Calculated properties

Calculations on RhSi3P2 [P1] with DFT-r2SCAN yield a strongest Raman line of 192 cm-1, a strongest Raman line percent of area of 31, a strongest Raman line efficiency of 15000 ×10⁻⁹ per cm per sr, a total Raman efficiency of 48000 ×10⁻⁹ per cm per sr and a mean electronic permittivity of 16.71. Calculations on LiZnPO4 [Pna21] with DFT-r2SCAN yield a strongest Raman line of 959 cm-1, a strongest Raman line percent of area of 37, a strongest Raman line efficiency of 44 ×10⁻⁹ per cm per sr, a total Raman efficiency of 120 ×10⁻⁹ per cm per sr and a mean electronic permittivity of 2.59.